Simulation summary

Ca₂YbRuO₆ (P2₁/c), temperature: 600 K by r2SCAN meta-GGA => cubic forces at classical thermal displacements percent of harmonic 22, four phonon percent of heat carrying phonons scattering 16, tunnelling percent of conductivity 28
Zr₅Ge₄ (P4₁2₁2), temperature: 600 K by r2SCAN meta-GGA => cubic forces at classical thermal displacements percent of harmonic 19, four phonon percent of heat carrying phonons scattering 7, tunnelling percent of conductivity 16
AgIn₃P₂Te₂ (P4̄m2), temperature: 300 K by r2SCAN+rVV10 => cubic forces at classical thermal displacements percent of harmonic 20, four phonon percent of heat carrying phonons scattering 30, tunnelling percent of conductivity 4
Li2CuW2O8 (P-1), at 300 K by r2SCAN meta-GGA => cubic forces at classical thermal displacements percent of harmonic 15, four phonon percent of heat carrying phonons scattering 12, tunnelling percent of conductivity 8
strontium metatantalate (C2/m), temperature: 300 K by r2SCAN meta-GGA => cubic forces at classical thermal displacements percent of harmonic 14, four phonon percent of heat carrying phonons scattering 6, tunnelling percent of conductivity 3
SrCa₂WN₄ (Pmn2₁), temperature: 300 K by r2SCAN meta-GGA => cubic forces at classical thermal displacements percent of harmonic 15, four phonon percent of heat carrying phonons scattering 5, tunnelling percent of conductivity 3
RbVF₄·2H₂O (C2/c), temperature: 300 K by r2SCAN+U => cubic forces at classical thermal displacements percent of harmonic 22
Mn₅SnO₁₂ (C2/m), temperature: 300 K by r2SCAN+U+rVV10 => cubic forces at classical thermal displacements percent of harmonic 13, four phonon percent of heat carrying phonons scattering 5
sodium iron double molybdate (C2/c), temperature: 300 K by r2SCAN+U => cubic forces at classical thermal displacements percent of harmonic 15
PdAlCrO6 (P42nm), at 600 K by r2SCAN meta-GGA => cubic forces at classical thermal displacements percent of harmonic 17, four phonon percent of heat carrying phonons scattering 5, tunnelling percent of conductivity 6
anhydrite III (calcium sulphate) (P6₄22), temperature: 300 K by r2SCAN meta-GGA => cubic forces at classical thermal displacements percent of harmonic 14
LuTa₃O₉ (Pnma), temperature: 600 K by r2SCAN meta-GGA => cubic forces at classical thermal displacements percent of harmonic 17, four phonon percent of heat carrying phonons scattering 11, tunnelling percent of conductivity 39
BeSnP2 (I-42d), at 300 K by r2SCAN meta-GGA => cubic forces at classical thermal displacements percent of harmonic 15, four phonon percent of heat carrying phonons scattering 7, tunnelling percent of conductivity 0.00
MgFeP₄O₁₂ (C2/c), temperature: 600 K by r2SCAN+U => cubic forces at classical thermal displacements percent of harmonic 18
CaCrO(AsO₄) (C2/c), temperature: 300 K by r2SCAN+U => cubic forces at classical thermal displacements percent of harmonic 15, four phonon percent of heat carrying phonons scattering 10, tunnelling percent of conductivity 10
BaSr₃S₄ (P4/mmm), temperature: 300 K by r2SCAN+rVV10 => cubic forces at classical thermal displacements percent of harmonic 18, four phonon percent of heat carrying phonons scattering 7, tunnelling percent of conductivity 2
BaCa2Se3 (P-3m1), at 300 K by r2SCAN+rVV10 => cubic forces at classical thermal displacements percent of harmonic 19, four phonon percent of heat carrying phonons scattering 10, tunnelling percent of conductivity 2
AuS (C2/m), at 600 K by r2SCAN+rVV10 => cubic forces at classical thermal displacements percent of harmonic 24, four phonon percent of heat carrying phonons scattering 29, tunnelling percent of conductivity 4
CuGa₂AsS₂ (I4̄m2), temperature: 300 K by r2SCAN meta-GGA => cubic forces at classical thermal displacements percent of harmonic 19, four phonon percent of heat carrying phonons scattering 13, tunnelling percent of conductivity 1
NaSmCoWO₆ (P2₁), temperature: 300 K by r2SCAN+U => cubic forces at classical thermal displacements percent of harmonic 16, four phonon percent of heat carrying phonons scattering 4, tunnelling percent of conductivity 11
BiMn₂O₂(PO₄) (Pnma), temperature: 300 K by r2SCAN+U => cubic forces at classical thermal displacements percent of harmonic 15
Sr₂RhF₇ (P2₁/c), temperature: 300 K by r2SCAN meta-GGA => cubic forces at classical thermal displacements percent of harmonic 19, four phonon percent of heat carrying phonons scattering 13, tunnelling percent of conductivity 37
orthorhombic tungsten semicarbide, temperature: 600 K by r2SCAN meta-GGA => cubic forces at classical thermal displacements percent of harmonic 19, four phonon percent of heat carrying phonons scattering 14, tunnelling percent of conductivity 1
spinel zinc aluminum selenide, temperature: 600 K by r2SCAN meta-GGA => cubic forces at classical thermal displacements percent of harmonic 24, four phonon percent of heat carrying phonons scattering 10, tunnelling percent of conductivity 11
Ba2Cu2GaF12 (P-1), at 300 K by r2SCAN meta-GGA => cubic forces at classical thermal displacements percent of harmonic 21, four phonon percent of heat carrying phonons scattering 8, tunnelling percent of conductivity 22
lead sesquioxide (R3̄), temperature: 600 K by r2SCAN+rVV10 => cubic forces at classical thermal displacements percent of harmonic 25, four phonon percent of heat carrying phonons scattering 10, tunnelling percent of conductivity 18
Zn₈TeSe₇ (F4̄3m), temperature: 300 K by r2SCAN meta-GGA => cubic forces at classical thermal displacements percent of harmonic 21, four phonon percent of heat carrying phonons scattering 14
CuMnCr₄Se₈ (F4̄3m), temperature: 300 K by r2SCAN meta-GGA => cubic forces at classical thermal displacements percent of harmonic 19, four phonon percent of heat carrying phonons scattering 6, tunnelling percent of conductivity 2
SrMg₃(CO₃)₄ (R32), temperature: 600 K by r2SCAN meta-GGA => cubic forces at classical thermal displacements percent of harmonic 18
Zn₃MnSe₄ (P4̄3m), temperature: 300 K by r2SCAN meta-GGA => cubic forces at classical thermal displacements percent of harmonic 21, four phonon percent of heat carrying phonons scattering 16, tunnelling percent of conductivity 2
PbAs₂O₆ (P3̄1m), temperature: 600 K by r2SCAN meta-GGA => cubic forces at classical thermal displacements percent of harmonic 16, four phonon percent of heat carrying phonons scattering 12, tunnelling percent of conductivity 10
stannite-type CuZn₂InSe₄, temperature: 300 K by r2SCAN meta-GGA => cubic forces at classical thermal displacements percent of harmonic 22, four phonon percent of heat carrying phonons scattering 15, tunnelling percent of conductivity 2